Simulation summary

ordered Mg2.5Zn0.5N2 (Pmmn, orthorhombic) (at 300 K) was studied in DFT-r2SCAN, where its lattice contribution to the thermal conductivity along a within one grain of size 100 nm equals 4.6 W/(m·K), its lattice thermal conductivity along the b axis within a single 100 nm grain equals 4.6 W/(m·K) and its intragranular κ_lat along the c axis (grain size 100 nm) equals 4.2 W/(m·K).
NaSmGeO4 (Pnma) (at 300 K) was studied in DFT-r2SCAN, where its lattice contribution to the thermal conductivity along a within one grain of size 100 nm equals 2.1 W/(m·K), its lattice thermal conductivity along the b axis within a single 100 nm grain equals 3.2 W/(m·K) and its intragranular κ_lat along the c axis (grain size 100 nm) equals 2.4 W/(m·K).
BiCa3P (Pnma, orthorhombic) (at 300 K) was studied in r2SCAN+rVV10, where its lattice contribution to the thermal conductivity along a within one grain of size 100 nm equals 1.0 W/(m·K), its lattice thermal conductivity along the b axis within a single 100 nm grain equals 1.2 W/(m·K) and its intragranular κ_lat along the c axis (grain size 100 nm) equals 1.0 W/(m·K).
Within r2SCAN+U, CaNiO8Pd3 (R-3m, rhombohedral) (at 300 K) is found to have a lattice contribution to the thermal conductivity along a within one grain of size 100 nm of 14 W/(m·K), a lattice thermal conductivity along the b axis within a single 100 nm grain of 14 W/(m·K) and an intragranular κ_lat along the c axis (grain size 100 nm) of 2.8 W/(m·K).
Ag2Cr2S6Sb (C2/m, monoclinic) (at 300 K) was studied in DFT-r2SCAN, where its lattice contribution to the thermal conductivity along a within one grain of size 100 nm equals 4.0 W/(m·K), its lattice thermal conductivity along the b axis within a single 100 nm grain equals 3.6 W/(m·K) and its intragranular κ_lat along the c axis (grain size 100 nm) equals 3.4 W/(m·K).
O3SeZn (Pnma, orthorhombic) (at 300 K) was studied in DFT-r2SCAN, where its lattice contribution to the thermal conductivity along a within one grain of size 100 nm equals 1.8 W/(m·K), its lattice thermal conductivity along the b axis within a single 100 nm grain equals 2.0 W/(m·K) and its intragranular κ_lat along the c axis (grain size 100 nm) equals 1.7 W/(m·K).
CuCrTeO6 (P42nm) (at 600 K) was studied in DFT-r2SCAN, where its lattice contribution to the thermal conductivity along a within one grain of size 100 nm equals 4.5 W/(m·K), its lattice thermal conductivity along the b axis within a single 100 nm grain equals 4.5 W/(m·K) and its intragranular κ_lat along the c axis (grain size 100 nm) equals 4.8 W/(m·K).
Within DFT-r2SCAN, apatite-type FGdNaO12P3Sr3 (at 300 K) is found to have a lattice contribution to the thermal conductivity along a within one grain of size 100 nm of 1.2 W/(m·K), a lattice thermal conductivity along the b axis within a single 100 nm grain of 1.2 W/(m·K) and an intragranular κ_lat along the c axis (grain size 100 nm) of 1.3 W/(m·K).